{"compound": "FrPu₂F₈ (francium plutonium fluoride)", "space_group": "C2/m, monoclinic", "method": "HSE", "computed band gap [eV]": 0.00}